DFT results

Within r2SCAN + spin-orbit coupling, HgZnTe$_2$ (Pmn2$_1$) (remark: The undoped crystal's own electrons and holes change the coefficient by 10 μV/K or more up to 10¹⁸ per cm³ at 600 K and up to 10¹⁹ at 900 K, and the second set's often at heavier doping and lower temperature too. Those values, of which some even have their sign reversed, hang on the gap, and on giving electrons and holes the same relaxation time. r2SCAN usually makes a gap too narrow. HSE06 gives these bands a gap of 0.69 eV) is found to have a thermoelectric power of the undoped crystal at 300 K with density-of-states scattering of -514 uV/K, a thermoelectric power of the undoped crystal at 600 K with density-of-states scattering of -247 uV/K and a thermoelectric power of the undoped crystal at 900 K with density-of-states scattering of -163 uV/K. Within r2SCAN + spin-orbit coupling, CaCuScSeS$_2$ (Cmcm) (remark: The undoped crystal's own electrons and holes change the coefficient by 10 μV/K or more up to 10¹⁸ per cm³ at 900 K, and the second set's often at heavier doping and lower temperature too. Those values hang on the gap, and on giving electrons and holes the same relaxation time. r2SCAN usually makes a gap too narrow. HSE06 gives these bands a gap of 1.64 eV) is found to have a thermoelectric power of the undoped crystal at 600 K with density-of-states scattering of -138 uV/K and a thermoelectric power of the undoped crystal at 900 K with density-of-states scattering of -120 uV/K. Within r2SCAN + spin-orbit coupling, YMoB4 (Pbam) (remark: The undoped crystal's own electrons and holes change the coefficient by 10 μV/K or more up to 10¹⁸ per cm³ at 300 K, up to 10¹⁹ at 600 K and up to 10²⁰ at 900 K, and the second set's often at heavier doping and lower temperature too. Those values, of which some even have their sign reversed, hang on the gap, and on giving electrons and holes the same relaxation time. r2SCAN usually makes a gap too narrow. HSE06 gives these bands a gap of 0.54 eV) is found to have a thermoelectric power of the undoped crystal at 300 K with density-of-states scattering of 139 uV/K, a thermoelectric power of the undoped crystal at 600 K with density-of-states scattering of 138 uV/K and a thermoelectric power of the undoped crystal at 900 K with density-of-states scattering of 105 uV/K. Bi$_8$Te$_9$ (R$\bar{3}$m) was studied in HSE06 + spin-orbit coupling, where its thermoelectric power of the undoped crystal at 600 K with density-of-states scattering equals -44 uV/K and its thermoelectric power of the undoped crystal at 900 K with density-of-states scattering equals -50 uV/K. Within HSE06 + spin-orbit coupling, Ca2ZnP2 (Cmc21) is found to have a thermoelectric power of the undoped crystal at 900 K with density-of-states scattering of -699 uV/K. Within r2SCAN + spin-orbit coupling, Bi$_4$Te$_5$S (Cm) (remark: The undoped crystal's own electrons and holes change the coefficient by 10 μV/K or more up to 10¹⁹ per cm³ at 300 K, up to 10²⁰ at 600 K and up to 10²⁰ at 900 K, and the second set's often at heavier doping and lower temperature too. Those values, of which some even have their sign reversed, hang on the gap, and on giving electrons and holes the same relaxation time. r2SCAN usually makes a gap too narrow. HSE06 gives these bands a gap of 0.04 eV) is found to have a thermoelectric power of the undoped crystal at 300 K with density-of-states scattering of -84 uV/K, a thermoelectric power of the undoped crystal at 600 K with density-of-states scattering of -73 uV/K and a thermoelectric power of the undoped crystal at 900 K with density-of-states scattering of -69 uV/K. Within HSE06 + spin-orbit coupling, BiTeCl (P63mc) is found to have a thermoelectric power of the undoped crystal at 600 K with density-of-states scattering of -513 uV/K and a thermoelectric power of the undoped crystal at 900 K with density-of-states scattering of -368 uV/K. Within r2SCAN + spin-orbit coupling, BaMg2Ge2 (I4/mmm) (remark: The undoped crystal's own electrons and holes change the coefficient by 10 μV/K or more up to 10²⁰ per cm³ at 300 K, up to 10²¹ at 600 K and up to 10²¹ at 900 K, and the second set's often at heavier doping and lower temperature too. Those values, of which some even have their sign reversed, hang on the overlap, and on giving electrons and holes the same relaxation time. r2SCAN can close a real gap. HSE06 gives these bands no gap) is found to have a thermoelectric power of the undoped crystal at 300 K with density-of-states scattering of 15 uV/K, a thermoelectric power of the undoped crystal at 600 K with density-of-states scattering of 21 uV/K and a thermoelectric power of the undoped crystal at 900 K with density-of-states scattering of 20 uV/K. InP$_5$ (Pmc2$_1$) was studied in r2SCAN + spin-orbit coupling (remark: The undoped crystal's own electrons and holes change the coefficient by 10 μV/K or more up to 10¹⁸ per cm³ at 600 K and up to 10¹⁹ at 900 K, and the second set's often at heavier doping and lower temperature too. Those values hang on the gap, and on giving electrons and holes the same relaxation time. r2SCAN usually makes a gap too narrow. HSE06 gives these bands a gap of 0.90 eV), where its thermoelectric power of the undoped crystal at 300 K with density-of-states scattering equals -687 uV/K, its thermoelectric power of the undoped crystal at 600 K with density-of-states scattering equals -269 uV/K and its thermoelectric power of the undoped crystal at 900 K with density-of-states scattering equals -126 uV/K. Y$_2$ScIn$_3$Se$_6$ (C2/m) was studied in r2SCAN + spin-orbit coupling (remark: The undoped crystal's own electrons and holes change the coefficient by 10 μV/K or more up to 10¹⁸ per cm³ at 900 K, and the second set's often at heavier doping and lower temperature too. Those values hang on the gap, and on giving electrons and holes the same relaxation time. r2SCAN usually makes a gap too narrow. HSE06 gives these bands a gap of 0.95 eV), where its thermoelectric power of the undoped crystal at 600 K with density-of-states scattering equals 528 uV/K and its thermoelectric power of the undoped crystal at 900 K with density-of-states scattering equals 346 uV/K. Cs$_7$Au$_5$O$_2$ (Immm) was studied in r2SCAN + spin-orbit coupling (remark: The undoped crystal's own electrons and holes change the coefficient by 10 μV/K or more up to 10¹⁹ per cm³ at 900 K, and the second set's often at heavier doping and lower temperature too. Those values, of which some even have their sign reversed, hang on the gap, and on giving electrons and holes the same relaxation time. r2SCAN usually makes a gap too narrow. HSE06 gives these bands a gap of 1.71 eV), where its thermoelectric power of the undoped crystal at 600 K with density-of-states scattering equals -803 uV/K and its thermoelectric power of the undoped crystal at 900 K with density-of-states scattering equals -550 uV/K. Within HSE06 + spin-orbit coupling, Sr$_2$Bi$_2$O$_2$Se$_3$ (C2/m) is found to have a thermoelectric power of the undoped crystal at 600 K with density-of-states scattering of 741 uV/K and a thermoelectric power of the undoped crystal at 900 K with density-of-states scattering of 454 uV/K. Within r2SCAN + spin-orbit coupling, CuIn$_4$SbS$_8$ (R3m) (remark: The undoped crystal's own electrons and holes change the coefficient by 10 μV/K or more up to 10²⁰ per cm³ at 300 K, up to 10²⁰ at 600 K and up to 10²¹ at 900 K, and the second set's often at heavier doping and lower temperature too. Those values, of which some even have their sign reversed, hang on the gap, and on giving electrons and holes the same relaxation time. r2SCAN usually makes a gap too narrow. HSE06 gives these bands a gap of 0.36 eV) is found to have a thermoelectric power of the undoped crystal at 300 K with density-of-states scattering of -107 uV/K, a thermoelectric power of the undoped crystal at 600 K with density-of-states scattering of -91 uV/K and a thermoelectric power of the undoped crystal at 900 K with density-of-states scattering of -82 uV/K. Within r2SCAN + spin-orbit coupling, MgB$_2$C$_2$ (Pnnm) is found to have a thermoelectric power of the undoped crystal at 900 K with density-of-states scattering of 220 uV/K. α-Ti$_3$AlC$_2$ was studied in r2SCAN + spin-orbit coupling (remark: The undoped crystal's own electrons and holes change the coefficient by 10 μV/K or more up to 10²¹ per cm³ at 300 K, up to 10²¹ at 600 K and up to 10²¹ at 900 K, and the second set's often at heavier doping and lower temperature too. Those values hang on the overlap, and on giving electrons and holes the same relaxation time. r2SCAN can close a real gap. HSE06 gives these bands no gap), where its thermoelectric power of the undoped crystal at 600 K with density-of-states scattering equals 12 uV/K and its thermoelectric power of the undoped crystal at 900 K with density-of-states scattering equals 15 uV/K. Within r2SCAN + spin-orbit coupling, HoTe3 (Cmcm) (remark: The undoped crystal's own electrons and holes change the coefficient by 10 μV/K or more up to 10²¹ per cm³ at 300 K, up to 10²¹ at 600 K and up to 10²¹ at 900 K, and the second set's often at heavier doping and lower temperature too. Those values, of which some even have their sign reversed, hang on the overlap, and on giving electrons and holes the same relaxation time. r2SCAN can close a real gap) is found to have a thermoelectric power of the undoped crystal at 300 K with density-of-states scattering of -15 uV/K, a thermoelectric power of the undoped crystal at 600 K with density-of-states scattering of -27 uV/K and a thermoelectric power of the undoped crystal at 900 K with density-of-states scattering of -35 uV/K. Within r2SCAN + spin-orbit coupling, TiTeSe$_4$ (Imma) (remark: The undoped crystal's own electrons and holes change the coefficient by 10 μV/K or more up to 10¹⁸ per cm³ at 300 K, up to 10¹⁹ at 600 K and up to 10²⁰ at 900 K, and the second set's often at heavier doping and lower temperature too. Those values hang on the gap, and on giving electrons and holes the same relaxation time. r2SCAN usually makes a gap too narrow. HSE06 gives these bands a gap of 0.45 eV) is found to have a thermoelectric power of the undoped crystal at 300 K with density-of-states scattering of 264 uV/K, a thermoelectric power of the undoped crystal at 600 K with density-of-states scattering of 125 uV/K and a thermoelectric power of the undoped crystal at 900 K with density-of-states scattering of 80 uV/K. Within HSE06 + spin-orbit coupling, B1 PbSe is found to have a thermoelectric power of the undoped crystal at 300 K with density-of-states scattering of -17 uV/K, a thermoelectric power of the undoped crystal at 600 K with density-of-states scattering of -20 uV/K and a thermoelectric power of the undoped crystal at 900 K with density-of-states scattering of -27 uV/K. Hf$_2$Pt$_2$GaSb (I$\bar{4}$2d) was studied in HSE06 + spin-orbit coupling, where its thermoelectric power of the undoped crystal at 900 K with density-of-states scattering equals 22 uV/K. LaRhC$_2$ (P4$_1$) was studied in r2SCAN + spin-orbit coupling (remark: The undoped crystal's own electrons and holes change the coefficient by 10 μV/K or more up to 10²⁰ per cm³ at 300 K, up to 10²⁰ at 600 K and up to 10²¹ at 900 K, and the second set's often at heavier doping and lower temperature too. Those values hang on the gap, and on giving electrons and holes the same relaxation time. r2SCAN can close a real gap. HSE06 gives these bands a gap of 0.19 eV), where its thermoelectric power of the undoped crystal at 300 K with density-of-states scattering equals 24 uV/K, its thermoelectric power of the undoped crystal at 600 K with density-of-states scattering equals 55 uV/K and its thermoelectric power of the undoped crystal at 900 K with density-of-states scattering equals 64 uV/K. HoB$_2$C$_2$ (P4/mbm) was studied in r2SCAN + spin-orbit coupling (remark: The undoped crystal's own electrons and holes change the coefficient by 10 μV/K or more up to 10²¹ per cm³ at 300 K, up to 10²¹ at 600 K and up to 10²¹ at 900 K, and the second set's often at heavier doping and lower temperature too. Those values, of which some even have their sign reversed, hang on the overlap, and on giving electrons and holes the same relaxation time. r2SCAN can close a real gap. In the DFT code and without spin-orbit coupling, HSE06 gives these bands no gap), where its thermoelectric power of the undoped crystal at 300 K with density-of-states scattering equals -5 uV/K, its thermoelectric power of the undoped crystal at 600 K with density-of-states scattering equals -4 uV/K and its thermoelectric power of the undoped crystal at 900 K with density-of-states scattering equals -3 uV/K. Ag2MgSnTe4 (I-4) was studied in HSE06 + spin-orbit coupling, where its thermoelectric power of the undoped crystal at 600 K with density-of-states scattering equals -683 uV/K and its thermoelectric power of the undoped crystal at 900 K with density-of-states scattering equals -419 uV/K. Within HSE06 + spin-orbit coupling, W$_2$SeS$_3$ (P$\bar{6}$m2) is found to have a thermoelectric power of the undoped crystal at 600 K with density-of-states scattering of 504 uV/K and a thermoelectric power of the undoped crystal at 900 K with density-of-states scattering of 366 uV/K. Sr$_4$Cu$_2$O$_7$ (P2$_1$/c) was studied in r2SCAN + spin-orbit coupling (remark: The undoped crystal's own electrons and holes change the coefficient by 10 μV/K or more up to 10¹⁹ per cm³ at 900 K, and the second set's often at heavier doping and lower temperature too. Those values hang on the gap, and on giving electrons and holes the same relaxation time. r2SCAN usually makes a gap too narrow), where its thermoelectric power of the undoped crystal at 600 K with density-of-states scattering equals 479 uV/K and its thermoelectric power of the undoped crystal at 900 K with density-of-states scattering equals 232 uV/K. Within r2SCAN + spin-orbit coupling, Zn$_2$PdO$_4$ (Imma) (remark: The undoped crystal's own electrons and holes change the coefficient by 10 μV/K or more up to 10¹⁸ per cm³ at 300 K, up to 10²⁰ at 600 K and up to 10²⁰ at 900 K, and the second set's often at heavier doping and lower temperature too. Those values, of which some even have their sign reversed, hang on the gap, and on giving electrons and holes the same relaxation time. r2SCAN usually makes a gap too narrow. HSE06 gives these bands a gap of 1.53 eV) is found to have a thermoelectric power of the undoped crystal at 300 K with density-of-states scattering of -429 uV/K, a thermoelectric power of the undoped crystal at 600 K with density-of-states scattering of -208 uV/K and a thermoelectric power of the undoped crystal at 900 K with density-of-states scattering of -129 uV/K. KTiPSe$_5$ (C2/m) was studied in HSE06 + spin-orbit coupling, where its thermoelectric power of the undoped crystal at 900 K with density-of-states scattering equals -360 uV/K. TiRuRhAl (F$\bar{4}$3m) was studied in r2SCAN + spin-orbit coupling (remark: The undoped crystal's own electrons and holes change the coefficient by 10 μV/K or more up to 10¹⁹ per cm³ at 300 K, up to 10²⁰ at 600 K and up to 10²⁰ at 900 K, and the second set's often at heavier doping and lower temperature too. Those values, of which some even have their sign reversed, hang on the gap, and on giving electrons and holes the same relaxation time. HSE06 gives these bands a gap of 0.45 eV), where its thermoelectric power of the undoped crystal at 300 K with density-of-states scattering equals 103 uV/K, its thermoelectric power of the undoped crystal at 600 K with density-of-states scattering equals 96 uV/K and its thermoelectric power of the undoped crystal at 900 K with density-of-states scattering equals 90 uV/K. CdC$_6$O$_4$Cl$_2$·3H$_2$O (C2/c) was studied in r2SCAN + spin-orbit coupling (remark: The undoped crystal's own electrons and holes change the coefficient by 10 μV/K or more up to 10¹⁸ per cm³ at 900 K, and the second set's often at heavier doping and lower temperature too. Those values hang on the gap, and on giving electrons and holes the same relaxation time. r2SCAN usually makes a gap too narrow. HSE06 gives these bands a gap of 2.11 eV; The holes are so heavy that they may hop rather than move in bands, which the calculation assumes), where its thermoelectric power of the undoped crystal at 900 K with density-of-states scattering equals 437 uV/K. KCu$_3$Te$_2$ (C2/m) was studied in r2SCAN + spin-orbit coupling (remark: The undoped crystal's own electrons and holes change the coefficient by 10 μV/K or more up to 10¹⁸ per cm³ at 900 K, and the second set's often at heavier doping and lower temperature too. Those values hang on the gap, and on giving electrons and holes the same relaxation time. r2SCAN usually makes a gap too narrow. HSE06 gives these bands a gap of 1.28 eV), where its thermoelectric power of the undoped crystal at 600 K with density-of-states scattering equals -643 uV/K. Within r2SCAN + spin-orbit coupling, AgV3O8 (P21/m) (remark: The undoped crystal's own electrons and holes change the coefficient by 10 μV/K or more up to 10¹⁸ per cm³ at 600 K and up to 10²⁰ at 900 K, and the second set's often at heavier doping and lower temperature too. Those values, of which some even have their sign reversed, hang on the gap, and on giving electrons and holes the same relaxation time. r2SCAN usually makes a gap too narrow. HSE06 gives these bands a gap of 2.04 eV; The holes are so heavy that they may hop rather than move in bands, which the calculation assumes) is found to have a thermoelectric power of the undoped crystal at 600 K with density-of-states scattering of -794 uV/K and a thermoelectric power of the undoped crystal at 900 K with density-of-states scattering of -583 uV/K. Ag2GeTeS2 (Imm2) was studied in r2SCAN + spin-orbit coupling (remark: The undoped crystal's own electrons and holes change the coefficient by 10 μV/K or more up to 10¹⁸ per cm³ at 600 K and up to 10¹⁹ at 900 K, and the second set's often at heavier doping and lower temperature too. Those values, of which some even have their sign reversed, hang on the gap, and on giving electrons and holes the same relaxation time. r2SCAN usually makes a gap too narrow. HSE06 gives these bands a gap of 0.97 eV), where its thermoelectric power of the undoped crystal at 300 K with density-of-states scattering equals -690 uV/K, its thermoelectric power of the undoped crystal at 600 K with density-of-states scattering equals -346 uV/K and its thermoelectric power of the undoped crystal at 900 K with density-of-states scattering equals -232 uV/K. VFe$_4$AlSi$_2$ (R$\bar{3}$m) was studied in r2SCAN + spin-orbit coupling (remark: The undoped crystal's own electrons and holes change the coefficient by 10 μV/K or more up to 10¹⁸ per cm³ at 600 K and up to 10¹⁹ at 900 K, and the second set's often at heavier doping and lower temperature too. Those values hang on the gap, and on giving electrons and holes the same relaxation time), where its thermoelectric power of the undoped crystal at 600 K with density-of-states scattering equals 557 uV/K and its thermoelectric power of the undoped crystal at 900 K with density-of-states scattering equals 368 uV/K.